First-principles data

* Pb2Pt (space group I4/mcm, #140): DFT-r2SCAN volume of the conventional unit cell (Z = 4) 286.1 Å³
* Hf2ZrNi2 (space group C2/m): DFT-r2SCAN volume of the conventional unit cell (Z = 4) 352.8 Å³
* HfPo (space group P63/mmc, #194): r²SCAN+SOC volume of the conventional unit cell 103.1 Å³, number of atoms in the cell 4
* SnTiHfS6 (space group R3, #146): vdW-DF2 volume of the conventional unit cell (hexagonal axes, 27 atoms) 653.5 Å³, volume per atom 24.21 Å³
* BaPd3As2Te2 (space group R-3m): r²SCAN+rVV10 volume of the conventional unit cell (hexagonal axes, 24 atoms) 637.9 Å³, volume per atom 26.58 Å³
* Hg3Se2F2 (space group I213): r²SCAN+rVV10 volume of the conventional unit cell (28 atoms) 570.9 Å³
* W2Ta5 (space group I4/mmm, #139): PET-OMAD-S (machine-learned potential) volume of the conventional unit cell (14 atoms) 238.7 Å³
* K2ZnSn2Se6 (space group P4/ncc): r²SCANh volume of the conventional unit cell 1352 Å³, number of atoms in the cell 44, volume per atom 30.72 Å³
* zinc-blende RuC: DFT-HSE06 volume of the conventional unit cell (Z = 4) 91.20 Å³, volume per atom 11.40 Å³
* ZrN (space group P63/mmc, #194): DFT-HSE06 volume of the conventional unit cell (8 atoms) 95.12 Å³, volume per atom 11.89 Å³
* RhScH2 (space group P4/mmm, #123): DFT-r2SCAN volume of the conventional unit cell 39.24 Å³, number of formula units Z 1
* LiVPtZn (space group F-43m): N12 volume of the conventional unit cell 210.6 Å³, number of atoms in the cell 16, volume per atom 13.16 Å³
* Ag5TlTe4 (space group Immm, #71): r²SCAN+rVV10 volume of the conventional unit cell 546.0 Å³, number of formula units Z 2, volume per atom 27.30 Å³
* InRa3S4Cl (space group I4/mcm, #140): r²SCAN+rVV10 volume of the conventional unit cell (36 atoms) 1072 Å³, volume per atom 29.77 Å³
* AgSc5SeS7 (space group R3m, #160): DFT-HSE06 volume of the conventional unit cell (hexagonal axes) 945.7 Å³, number of atoms in the cell 42
* Cu2Al2Te3S (space group C2): DFT-r2SCAN volume of the conventional unit cell 396.8 Å³, number of formula units Z 2
* CaGeO3 perovskite (space group Pnma, #62): revTPSS volume of the conventional unit cell (20 atoms) 210.8 Å³
* IrAgNiAl3 (space group P4mm): DFT-PBEsol volume of the conventional unit cell (Z = 1) 82.17 Å³
* HgCd2SSe2 (space group P3m1, #156): DFT-PBEsol volume of the conventional unit cell (Z = 1) 163.1 Å³
* Ni2Co2Ir (space group C2/m, #12): vdW-DF2 volume of the conventional unit cell (10 atoms) 126.8 Å³
* ScGaInAs3 (space group P3m1, #156): SevenNet-0 (machine-learned potential) volume of the conventional unit cell (Z = 1) 164.2 Å³
* AsPTe3 (space group C2/m, #12): PET-OMAD-S+D3(BJ) (machine-learned potential) volume of the conventional unit cell 486.4 Å³, number of atoms in the cell 20
* Ba2CuPd5O8 (space group P-4m2): MACE-MPA-0 (machine-learned potential) volume of the conventional unit cell 216.0 Å³, number of formula units Z 1
* CaCAs2 (space group R-3m, #166): DFT-PBEsol volume of the conventional unit cell (hexagonal axes, 12 atoms) 352.4 Å³